First-principles data

With GGA-PBEsol, we obtain for rock-salt lithium chloride a conventional cell volume of 129.9 Å³ and a number of atoms in the cell of 8.
Calculations on iridium rhodium phosphide (IrRhP4) in Pc, monoclinic with GGA-PBEsol yield a conventional cell volume of 180.0 Å³, a number of atoms in the cell of 12 and a volume per atom of 15.00 Å³.
Calculations on rock-salt titanium carbide in Fm-3m, cubic with GGA-PBEsol yield a conventional cell volume of 79.08 Å³, a number of formula units Z of 4 and a volume per atom of 9.885 Å³.
With DFT-LDA, we obtain for KIO3 (potassium iodate) in R3c, rhombohedral a conventional cell volume (hexagonal axes) of 471.8 Å³ and a number of formula units Z of 6.
With r²SCAN, we obtain for lanthanum uranium oxide (La6UO12) in R-3, rhombohedral a conventional cell volume (hexagonal axes, Z = 3) of 950.2 Å³ and a volume per atom of 16.67 Å³.
Calculations on ZrTiMo2S8 in Cm with HSE06+D3(BJ) yield a conventional cell volume of 426.1 Å³ and a number of formula units Z of 2.
With MS2, we obtain for the Ba-Sr-Cu-Ag compound BaSrCuAg in F-43m, cubic a conventional cell volume (16 atoms) of 477.3 Å³.
With r²SCAN, we obtain for Cu5Si (pentacopper silicide) in P21, monoclinic a conventional cell volume (60 atoms) of 701.4 Å³.
With r²SCAN, we obtain for the Ca-Zn-Al compound CaZnAl in F-43m, cubic a conventional cell volume (12 atoms) of 285.1 Å³ and a volume per atom of 23.76 Å³.
Calculations on cobalt aluminum germanide (CoAlGe) in Pnma, orthorhombic with r²SCAN yield a conventional cell volume (12 atoms) of 170.2 Å³.
Calculations on AlAsO4 (aluminum arsenate) in Cmcm, orthorhombic with r²SCAN yield a conventional cell volume (24 atoms) of 251.0 Å³.
With PBE0, we obtain for CsGdHgSe3 in Cmcm a conventional cell volume of 784.1 Å³, a number of atoms in the cell of 24 and a volume per atom of 32.67 Å³.
Calculations on the Co-Cu-In-Bi compound Co3Cu3In2Bi2 in Pmm2, orthorhombic with GGA-PBEsol yield a conventional cell volume of 167.7 Å³ and a number of atoms in the cell of 10.
Calculations on SnGeSeTe in Pm with r²SCAN+rVV10 yield a conventional cell volume (8 atoms) of 222.1 Å³.
Calculations on M-type lutetium tantalate with GGA-PBEsol yield a conventional cell volume (24 atoms) of 282.2 Å³.
Calculations on Rh3Ge2Si in P1, triclinic with r²SCAN yield a conventional cell volume of 342.7 Å³ and a number of formula units Z of 4.
With PBE+U, we obtain for lead iron chromium oxide (PbFeCr4O8) in I-4m2, tetragonal a conventional cell volume (28 atoms) of 341.6 Å³.
Calculations on barium bismuth arsenide (Ba2BiAs5) in Cm, monoclinic with GGA-PBEsol yield a conventional cell volume of 448.6 Å³ and a number of atoms in the cell of 16.
Calculations on Ti2V2Au6N3 in R-3m with r²SCAN yield a conventional cell volume (hexagonal axes) of 528.1 Å³, a number of atoms in the cell of 39 and a volume per atom of 13.54 Å³.
Calculations on L10 FePd in P4/mmm with GGA-PBE yield a conventional cell volume of 27.76 Å³ and a number of formula units Z of 1.
Calculations on scandium lutetium oxide (ScLuO3) in P-6m2, hexagonal with SevenNet-l3i5 (machine-learned potential) yield a conventional cell volume of 80.38 Å³, a number of formula units Z of 1 and a volume per atom of 16.08 Å³.
Calculations on Pt3O4 (platinum(II,IV) oxide) in Pm-3n, cubic with r²SCAN yield a conventional cell volume of 175.1 Å³ and a number of atoms in the cell of 14.
With HSE12s, we obtain for lanthanum manganese silicide (LaMnSi3) in I4mm, tetragonal a conventional cell volume of 172.5 Å³ and a number of formula units Z of 2.
With vdW-DF3-opt2, we obtain for Na2ZnSnS4 in I-42m a conventional cell volume (16 atoms) of 397.2 Å³ and a volume per atom of 24.83 Å³.